Computed values

At the PET-OMat-S+D3(BJ) (machine-learned potential) level, K2PdBr6 (R-3) shows a volume of the unit cell (hexagonal axes) of 795.9 Å³ and a number of atoms in the cell of 27.

At the DFT-PBEsol level, InMnAgSe3 (#1) shows a unit cell volume (6 atoms) of 155.2 Å³ and a volume per atom of 25.87 Å³.

According to DFT-HSE06, rutile tin(IV) oxide has a unit cell volume (Z = 2) of 72.33 Å³.

According to DFT-PBEsol, Pt4ScY3Sb4 (#215) has a cell volume V (12 atoms) of 271.8 Å³.

At the DFT (LDA) level, Ni5Ti (#216) shows a volume of the conventional unit cell (24 atoms) of 263.3 Å³ and a volume per atom of 10.97 Å³.

According to DFT-r2SCAN, Sn4Ac2Ca3 (#14) has a unit cell volume (Z = 2) of 590.4 Å³.

According to r²SCAN+rVV10, U2SbN2 (I4/mmm) has a unit cell volume of 185.3 Å³ and a number of atoms in the cell of 10.

According to DFT-PBEsol, NaCsC2 (#59) has a cell volume V of 181.7 Å³ and a number of formula units Z of 2.